We ran DFT-r2SCAN on the (1 0 2) surface plane of MgCdZn2S4 (I-4) and found that its specific surface energy is 0.55 J m-2.
We ran DFT-HSE06 on CuCd2GaTe4 (I-42m) and found that its calculated smallest direct gap is 1.32 eV, its calculated band gap in the presence of spin-orbit coupling is 1.05 eV, its density ρ is 5.74 g cm⁻³ and its energy above the lowest-energy combination of other phases is 21 meV atom⁻¹.